Simulation summary

RuPtNi2 (R-3m, rhombohedral) by DFT-PBEsol -> conventional cell volume (hexagonal axes, 12 atoms) 149.8 Å³
Sr2CrWO6 (I4/mmm, tetragonal) by r2SCAN+U -> conventional cell volume 243.2 Å³, number of atoms in the cell 20
InMoOF2 (P4/mmm, tetragonal) by r2SCAN+U -> conventional cell volume (Z = 1) 74.55 Å³
PdP2 (palladium diphosphide) (Pa-3, cubic) by optB88-vdW -> conventional cell volume (Z = 4) 195.6 Å³
TaPd (P4/nmm, tetragonal) by DFT-PBEsol -> conventional cell volume 64.45 Å³, number of atoms in the cell 4
AcGaO (Cmcm, orthorhombic) by r2SCAN+rVV10 -> conventional cell volume (Z = 4) 278.6 Å³
KRhF6 (R-3m, rhombohedral) by DFT-r2SCAN -> conventional cell volume (hexagonal axes) 353.8 Å³, number of atoms in the cell 24
ZrSn2S5Se (P3m1) by MACE-MPA-0+D3(BJ) (machine-learned potential) -> conventional cell volume 201.6 Å³, number of formula units Z 1
Ag5GeO4 (P21/c, monoclinic) by DFT-r2SCAN -> conventional cell volume 582.0 Å³, number of formula units Z 4
AgCd2InSe4 (I-42m, tetragonal) by MS0 -> conventional cell volume 456.2 Å³, number of formula units Z 2
BeO (P42/mnm) by PET-MAD-S 1.6 (machine-learned potential) -> conventional cell volume (Z = 4) 56.76 Å³
TiAgCu2 (I-4m2, tetragonal) by DFT-PBEsol -> conventional cell volume (8 atoms) 111.0 Å³, volume per atom 13.88 Å³
Ga6AlAsSb6 (Imm2, orthorhombic) by PET-OMAD-S (machine-learned potential) -> conventional cell volume 774.4 Å³, number of atoms in the cell 28
θ-tantalum nitride by DFT-PBEsol -> conventional cell volume (2 atoms) 21.32 Å³
Zr10MoW (P-1, triclinic) by DFT-HSE06 -> conventional cell volume 263.4 Å³, number of atoms in the cell 12
CsTiO6Cl (P312, trigonal) by MACE-MPA-0 (machine-learned potential) -> conventional cell volume (9 atoms) 147.9 Å³
Ni9GaGe2 (P4/mmm, tetragonal) by DFT-r2SCAN -> conventional cell volume (Z = 1) 132.5 Å³, volume per atom 11.04 Å³
TaWCr2C4 (C2/m) by PET-OMat-S (machine-learned potential) -> conventional cell volume 158.3 Å³, number of formula units Z 2
CaMgP2Se6 (Pc, monoclinic) by r2SCAN+rVV10 -> conventional cell volume (20 atoms) 473.0 Å³, volume per atom 23.65 Å³
Ag3Tl2BiO6 (C2/m) by r2SCAN+D4 -> conventional cell volume (Z = 2) 402.5 Å³
Ir4In3Sn3 (P2/m, monoclinic) by DFT (LDA) -> conventional cell volume 191.5 Å³, number of formula units Z 1
Ti2NbTe6 (C2/m, monoclinic) by optB88-vdW -> conventional cell volume 526.9 Å³, number of formula units Z 2
GeS (germanium monosulfide) (R3m, rhombohedral) by DFT (LDA) -> conventional cell volume (hexagonal axes) 112.8 Å³, number of atoms in the cell 6
Mn2FeNi9 (P-3m1, trigonal) by DFT-HSE06 -> conventional cell volume 137.0 Å³, number of formula units Z 1